At the r2SCAN level, GdYbON in R3m shows a cell volume V (hexagonal axes) of 173.2 Å³, a number of atoms in the cell of 12 and a volume per atom of 14.43 Å³. According to HSE12, NbVAu in Cmmm has a cell volume V of 191.6 Å³ and a number of formula units Z of 4. According to MACE-MPA-0+D3(BJ) (machine-learned potential), LuGaO3 in P3m1 has a cell volume V of 60.80 Å³, a number of atoms in the cell of 5 and a volume per atom of 12.16 Å³. According to PET-OMAD-S (machine-learned potential), In5AlSb4As2 in Cm has a cell volume V (24 atoms) of 752.3 Å³ and a volume per atom of 31.34 Å³. At the r2SCAN level, TiTa2Sn in P4/nmm shows a cell volume V (Z = 2) of 150.8 Å³ and a volume per atom of 18.85 Å³. At the r2SCAN+rVV10 level, C3H3N7S3 in P-1 shows a cell volume V (32 atoms) of 426.1 Å³. At the r2SCAN+rVV10 level, C26H10N4Te4 in P-1 shows a cell volume V (44 atoms) of 590.2 Å³. According to r2SCAN, Sr2(BN2)(N3) in R-3m has a cell volume V (hexagonal axes) of 435.8 Å³ and a number of formula units Z of 3. According to PBEsol, ZnSiAs2 in Pna21 has a cell volume V (Z = 4) of 340.6 Å³ and a volume per atom of 21.29 Å³. According to PBE, CsCl-type ScAu has a cell volume V (2 atoms) of 39.50 Å³. According to MACE-MPA-0 (machine-learned potential), Ni3Sb in I4/mmm has a cell volume V of 102.6 Å³ and a number of atoms in the cell of 8. At the PBEsol level, Ca2Pd2Mg in Immm shows a cell volume V (10 atoms) of 220.8 Å³ and a volume per atom of 22.08 Å³. At the r2SCAN level, La4CAs in C2/c shows a cell volume V of 702.5 Å³ and a number of atoms in the cell of 24. According to HISS, Zr2TiCo2Si3 in Cmc21 has a cell volume V of 462.9 Å³ and a number of formula units Z of 4. According to PET-MAD-S 1.6 (machine-learned potential), ZrTiMo2Si4 in Pm (remark: doubtful: it relaxed to a cell whose proportions differ from the given one's by over 8%) has a cell volume V of 119.9 Å³ and a number of formula units Z of 1. At the r2SCAN+D3(BJ) level, TiSn2S2Te3Se in Cm shows a cell volume V (18 atoms) of 489.7 Å³.